We ran DFT (PBEsol) on WRu in R$\bar{3}$m, no. 166 and found that its unit cell volume (hexagonal axes) is 87.62 Å³ and its number of atoms in the cell is 6.